CrMo2Fe6Si3 (No. 71) was studied in OFR2 (remark: doubtful: it includes the strain energy of another functional's geometry), where its ΔH_f equals -0.18 eV atom⁻¹.

Within LDA, LiLuPdGe (No. 216) is found to have an orientationally averaged effective hole mass (harmonic average) of 0.219 m_0.

Cd3ZnSe3Te (Cm) (at 4.5 GPa) was studied in PBEsol, where its calculated band gap equals 0.54 eV.

Within HSE06 + spin-orbit coupling, electrons in the conduction band of Y5ScN6 (No. 12) is found to have a 300 K Seebeck coefficient when doped to 1e+18 carriers per cubic centimeter of -444 uV/K, a 300 K Seebeck coefficient when doped to 1e+19 carriers per cubic centimeter of -251 uV/K, a 300 K Seebeck coefficient when doped to 1e+20 carriers per cubic centimeter of -90 uV/K and a 300 K Seebeck coefficient when doped to 1e+21 carriers per cubic centimeter of -21 uV/K.

Within r2SCAN+rVV10, La6PtBi2 (P-62m) is found to have a net spin moment μ_S from a spin-orbit calculation of 1.03 μB per formula unit.

In7S10 (No. 155) was studied in r2SCAN+rVV10, where its density-of-states mass of conduction electrons equals 0.30 m_0, its N_c at 300 K equals 4.1e+18 cm⁻³, its energy difference between the first and second conduction bands equals 0.82 eV, its hole effective mass equals 6.2 m_0, its hole DOS effective mass equals 7.4 m_0 and its valence-band effective DOS at 300 K equals 5.1e+20 cm⁻³.

Ca2Os2Ge2C (No. 12) was studied in r²SCAN, where its unscreened plasma energy of the conduction electrons equals 3.42 eV, its minimum Drude plasma frequency over polarization directions equals 1.99 eV, its lowest-energy plasmon equals 16.61 eV, its absorptance averaged over the solar spectrum in the opaque limit equals 55 %, its daylight transmission at 10 nm thickness equals 35 % and its hyperbolic bandwidth equals 0.00 eV.

Ba2PuO3N (No. 71) was studied in r²SCAN, where its magnitude of the Pu spin magnetic moment with spin-orbit coupling equals 2.62 Bohr magnetons.

Within r²SCAN, Ba7In3O2 (Cmmm) is found to have a saturation magnetization of 0.017 T and a P(E_F) of -35 %.

Within r²SCAN, CuZr4Se8 (F-43m) (remark: metallic, and in good metals electrons carry most of the heat) is found to have a B/G ratio of 2.21, a longitudinal wave speed c_L of 4.08 km/s, a shear sound velocity of 2.17 km/s, a mean acoustic wave velocity of 2.42 km/s, a θ_D of 247 K and a κ_min of 0.55 W/m·K.

Within HSE06, PbCuOsO5 (C2/c) is found to have a size of the largest magnetic moment inside any copper atomic sphere of 0.59 Bohr magnetons, a size of the largest magnetic moment inside any osmium atomic sphere of 0.47 Bohr magnetons and a size of the largest magnetic moment inside any oxygen atomic sphere of 0.12 Bohr magnetons.

Within r²SCAN, Sr2AuGe2Si (No. 69) is found to have an EFG tensor eigenvalue V_zz for Ge of 5.28 ×10²¹ V/m², an abs(C_Q) for Ge of 25.0 MHz, a highest-frequency Ge NQR line of 4.05 MHz, an EFG tensor eigenvalue V_zz for Si of 2.15 ×10²¹ V/m² and a silicon electric field gradient (EFG) asymmetry parameter of 0.39.

Within r²SCAN, Ba3BP3O12 (No. 73) is found to have an elastic constant C11 of 116 GPa, an elastic constant C12 of 35.1 GPa, an elastic constant C13 of 37.1 GPa, an elastic constant C22 of 143 GPa, an elastic constant C23 of 41.8 GPa and an elastic constant C33 of 110 GPa.

Within r2SCAN with HSE06 band edges, a substitutional Mo impurity at the As site (Mo_{As}) in Zn2As2O7 (No. 15) (Wyckoff site 8f, x = 0.07, y = 0.48, z = 0.87) is found to have a no-phonon line energy for hole trapping by the defect in charge state 0 of 3.20 eV, a relaxation energy for hole capture in charge state 0 of 0.93 eV, an average phonon energy for hole capture in charge state 0 of 82 meV, a lower bound on the Huang–Rhys factor S for hole capture in charge state 0 of 11.3, a classical activation energy for non-radiative capture of a hole by the defect with charge 0 of 1.40 eV and a vertical emission energy for radiative hole capture by the 0 state of 2.28 eV.

CoPt5Si3 (No. 119) was studied in HSE06, where its density of electronic states g(E) within roughly 0.2 eV on either side of the Fermi level equals 0.130 states/eV per atom.

Within r2SCAN+rVV10 with HSE06 band edges, a film of hexagonal AlN (10-10) on cubic BaS (100) is found to have a valence band discontinuity ΔE_v (positive if higher in the film) of -0.111 eV and a conduction band discontinuity ΔE_c (positive if higher in the film) of 2.47 eV.

Within r²SCAN, Bi2MgHfO6 (No. 146) is found to have an incompressibility of 87 GPa.

Within r²SCAN, Ta7Co6 mu phase is found to have a magnitude of the Co spin magnetic moment with spin-orbit coupling of 0.69 Bohr magnetons and a net spin moment μ_S from a spin-orbit calculation of 1.22 μB per formula unit.

Within r2SCAN+rVV10, Ti3P2S8 (No. 164) is found to have a saturation magnetization of 0.079 T and a P(E_F) of 99 %.

Within r²SCAN, La2NbO5 (No. 62) is found to have a ρλ along the worst axis of 609 ×10⁻¹⁶ Ω m² and a transport spin polarization P_t of 100 %.

Y4Sb3S (No. 65) was studied in r2SCAN+rVV10, where its 4d orbital population per Y atom (occupied states) equals 2.0, its Y 4d-band center vs. E_F (occupied states) equals -3.28 eV, its 5s orbital population per Sb atom (occupied states) equals 1.5, its Sb 5s-band center vs. E_F (occupied states) equals -9.74 eV, its 5p orbital population per Sb atom (occupied states) equals 3.9 and its Sb 5p-band center vs. E_F (occupied states) equals -2.85 eV.

Within HSE06, Ta on Si's site in HfSiO4 (I41/amd) is found to have a no-phonon line energy for hole trapping by the defect in charge state 0 of 5.18 eV, a relaxation energy for hole capture in charge state 0 of 1.27 eV, an average phonon energy for hole capture in charge state 0 of 71 meV, a lower bound on the Huang–Rhys factor S for hole capture in charge state 0 of 17.9, a classical activation energy for non-radiative capture of a hole by the defect with charge 0 of 3.01 eV and a vertical emission energy for radiative hole capture by the 0 state of 3.91 eV.

Eu2ZnVO2S2 (No. 156) was studied in r²SCAN, where its 3d orbital population per V atom (occupied states) equals 3.6, its V 3d-band center vs. E_F (occupied states) equals -2.18 eV, its 2p orbital population per O atom (occupied states) equals 4.9, its O 2p-band center vs. E_F (occupied states) equals -5.21 eV, its 3p orbital population per S atom (occupied states) equals 4.9 and its S 3p-band center vs. E_F (occupied states) equals -5.10 eV.

Within r2SCAN + spin-orbit coupling, electrons in the conduction band of Ba4ZrTi3O12 (No. 166) is found to have a 300 K Seebeck coefficient when doped to 1e+18 carriers per cubic centimeter of -465 uV/K, a 300 K Seebeck coefficient when doped to 1e+19 carriers per cubic centimeter of -271 uV/K, a 300 K Seebeck coefficient when doped to 1e+20 carriers per cubic centimeter of -108 uV/K and a 300 K Seebeck coefficient when doped to 1e+21 carriers per cubic centimeter of -50 uV/K.

Within r²SCAN, CuAlTeS (No. 24) is found to have a shear modulus μ of 30.6 GPa, a Young's modulus of 79.8 GPa, a ν of 0.30, a ρ of 4.60 g/cm^3, a bulk modulus −V(∂P/∂V) of 67.2 GPa and a universal anisotropy index (5G_V/G_R + K_V/K_R − 6) of 0.77.

C2H18N8O8P2 (No. 2) was studied in r2SCAN+rVV10, where its Bader volume averaged over C sites equals 4.2 Å^3, its Bader volume averaged over H sites equals 2.5 Å^3, its Bader volume averaged over P sites equals 2.9 Å^3, its Bader volume averaged over O sites equals 17.1 Å^3 and its Bader volume averaged over N sites equals 15.3 Å^3.

Fm-3m BaO(100) on P63/mmc WSe2(0001) was studied in r2SCAN+rVV10, where its work of separation W_sep equals 0.41 J m⁻², its d_min (film–substrate) equals 3.55 Å and its interfacial dipole shift equals -0.72 eV.

Within HSE06 + spin-orbit coupling, electrons in the conduction band of TaMoN (No. 129) is found to have a 600 K Seebeck coefficient when doped to 1e+18 carriers per cubic centimeter of 5 uV/K, a 600 K Seebeck coefficient when doped to 1e+19 carriers per cubic centimeter of 5 uV/K, a 600 K Seebeck coefficient when doped to 1e+20 carriers per cubic centimeter of 6 uV/K and a 600 K Seebeck coefficient when doped to 1e+21 carriers per cubic centimeter of 10 uV/K.

Within r2SCAN+rVV10, hexagonal Mg (0001)/monoclinic V2Se9 (110) (remark: this method failed a lab check: work of separation) is found to have a work of separation W_sep of 1.41 J m⁻².

The 193Ir Mössbauer parameters of LaMgIr (No. 189) was studied in r²SCAN, where its mean isomer shift δ with respect to metallic iridium equals 2.11 mm/s.

Cs2CuInCl6 (No. 225) was studied in r²SCAN (remark: doubtful), where its lowest zone-center optical phonon frequency (negative if imaginary) equals 47.04 cm-1.

Sc4Rh3Au (P4/mmm) was studied in r²SCAN, where its unscreened plasma energy of the conduction electrons equals 4.86 eV, its minimum Drude plasma frequency over polarization directions equals 4.50 eV, its lowest-energy plasmon equals 11.14 eV, its −Re(ε)/Im(ε) at a wavelength of 633 nm equals 0.72, its absorptance averaged over the solar spectrum in the opaque limit equals 40 % and its daylight transmission at 10 nm thickness equals 51 %.